r²SCAN run on Li4PbO4 [Cmcm] finished: electrons per atom (filled shells, Pb 6s) = 0.9, band centre from the valence band top (filled shells, Pb 6s) = -6.27 eV, electrons per atom (filled shells, Pb 6p) = 1.0, band centre from the valence band top (filled shells, Pb 6p) = -2.53 eV, electrons per atom (filled shells, O 2p) = 5.2, band centre from the valence band top (filled shells, O 2p) = -1.26 eV
r2SCAN+rVV10 run on C₅H₆N₄O [No. 14] finished: electrons per atom (filled shells, N 2p) = 3.5, band centre from the valence band top (filled shells, N 2p) = -4.41 eV
r2SCAN+rVV10 run on C₁₈H₁₀FeN₄ [No. 2] finished: electrons per atom (filled shells, Fe 3d) = 6.7, band centre from the valence band top (filled shells, Fe 3d) = -0.56 eV, electrons per atom (filled shells, C 2p) = 2.7, band centre from the valence band top (filled shells, C 2p) = -5.53 eV, electrons per atom (filled shells, N 2p) = 3.5, band centre from the valence band top (filled shells, N 2p) = -4.28 eV
r²SCAN run on WZrSrO₆ [No. 163] finished: electrons per atom (filled shells, Zr 4d) = 1.7, band centre from the valence band top (filled shells, Zr 4d) = -2.86 eV, electrons per atom (filled shells, W 5d) = 3.0, band centre from the valence band top (filled shells, W 5d) = -3.95 eV, electrons per atom (filled shells, O 2p) = 4.9, band centre from the valence band top (filled shells, O 2p) = -1.83 eV
r²SCAN run on PtCuF₆ [No. 2] finished: electrons per atom (filled shells, Cu 3d) = 9.1, band centre from the valence band top (filled shells, Cu 3d) = -2.22 eV, electrons per atom (filled shells, Pt 5d) = 7.4, band centre from the valence band top (filled shells, Pt 5d) = -3.79 eV, electrons per atom (filled shells, F 2p) = 5.6, band centre from the valence band top (filled shells, F 2p) = -4.36 eV
r²SCAN run on ZnPd₆Sb₂ [No. 189] finished: electrons per atom (filled shells, Pd 4d) = 9.4, band centre from the Fermi level (filled shells, Pd 4d) = -2.89 eV, electrons per atom (filled shells, Zn 3d) = 10, band centre from the Fermi level (filled shells, Zn 3d) = -6.90 eV, electrons per atom (filled shells, Sb 5s) = 1.6, band centre from the Fermi level (filled shells, Sb 5s) = -10.17 eV
r2SCAN+U run on NpK₂I₂Cl₄ [No. 139] finished: electrons per atom (filled shells, K 3p) = 6.0, band centre from the valence band top (filled shells, K 3p) = -12.72 eV, electrons per atom (filled shells, Np 6d) = 2.3, electrons per atom (filled shells, Np 5f) = 3.8, band centre from the valence band top (filled shells, Np 5f) = -0.79 eV, electrons per atom (filled shells, I 5p) = 5.4
r2SCAN+rVV10 run on C₈H₁₂FeKN₈ [No. 15] finished: electrons per atom (filled shells, K 3p) = 6.0, band centre from the valence band top (filled shells, K 3p) = -11.49 eV, electrons per atom (filled shells, Fe 3d) = 6.6, band centre from the valence band top (filled shells, Fe 3d) = -2.21 eV, electrons per atom (filled shells, C 2p) = 2.7, band centre from the valence band top (filled shells, C 2p) = -3.92 eV
r²SCAN run on InTi4N3 [P63/mmc] finished: electrons per atom (filled shells, In 5s) = 1.1, band centre from the Fermi level (filled shells, In 5s) = -6.02 eV, electrons per atom (filled shells, In 5p) = 2.3, band centre from the Fermi level (filled shells, In 5p) = -3.40 eV, electrons per atom (filled shells, Ti 3d) = 2.6, band centre from the Fermi level (filled shells, Ti 3d) = -3.16 eV
r²SCAN run on V6Mo2Mn [C2/m] finished: electrons per atom (filled shells, V 3d) = 3.9, band centre from the Fermi level (filled shells, V 3d) = -1.52 eV, electrons per atom (filled shells, Mo 4d) = 5.5, band centre from the Fermi level (filled shells, Mo 4d) = -2.33 eV, electrons per atom (filled shells, Mn 3d) = 5.8, band centre from the Fermi level (filled shells, Mn 3d) = -2.03 eV
r2SCAN+U run on RbKUF6 [P-31c] finished: electrons per atom (filled shells, Rb 4p) = 6.0, band centre from the valence band top (filled shells, Rb 4p) = -10.32 eV, electrons per atom (filled shells, K 3p) = 6.0, band centre from the valence band top (filled shells, K 3p) = -13.13 eV, electrons per atom (filled shells, U 6d) = 1.1, band centre from the valence band top (filled shells, U 6d) = -5.55 eV
r2SCAN+rVV10 run on HfUCs₂S₆ [No. 166] finished: electrons per atom (filled shells, Cs 5p) = 6.0, band centre from the valence band top (filled shells, Cs 5p) = -7.49 eV, electrons per atom (filled shells, U 6d) = 2.9, electrons per atom (filled shells, U 5f) = 2.8, band centre from the valence band top (filled shells, U 5f) = -1.67 eV, electrons per atom (filled shells, Hf 5d) = 2.6
r²SCAN run on Ga₃CoY₃Ge₂ [No. 189] finished: electrons per atom (filled shells, Y 4d) = 2.2, band centre from the Fermi level (filled shells, Y 4d) = -2.80 eV, electrons per atom (filled shells, Co 3d) = 7.9, band centre from the Fermi level (filled shells, Co 3d) = -1.86 eV, electrons per atom (filled shells, Ga 4s) = 1.1, band centre from the Fermi level (filled shells, Ga 4s) = -7.00 eV
r2SCAN+rVV10 run on Sn₂GaInS₅ [No. 36] finished: electrons per atom (filled shells, In 5s) = 0.9, band centre from the valence band top (filled shells, In 5s) = -6.81 eV, electrons per atom (filled shells, In 5p) = 1.5, electrons per atom (filled shells, Ga 4s) = 1.0, band centre from the valence band top (filled shells, Ga 4s) = -8.34 eV, electrons per atom (filled shells, Ga 4p) = 1.7
r2SCAN+rVV10 run on Y₂CaTe₃ [No. 164] finished: electrons per atom (filled shells, Y 4d) = 2.3, electrons per atom (filled shells, Te 5s) = 1.7, band centre from the Fermi level (filled shells, Te 5s) = -12.78 eV, electrons per atom (filled shells, Te 5p) = 4.8, band centre from the Fermi level (filled shells, Te 5p) = -4.42 eV
r2SCAN+rVV10 run on Bi₅InHg₂ [No. 8] finished: electrons per atom (filled shells, Hg 5d) = 9.9, band centre from the Fermi level (filled shells, Hg 5d) = -7.13 eV, electrons per atom (filled shells, In 5s) = 1.5, band centre from the Fermi level (filled shells, In 5s) = -4.75 eV, electrons per atom (filled shells, In 5p) = 1.8, electrons per atom (filled shells, Bi 6s) = 1.9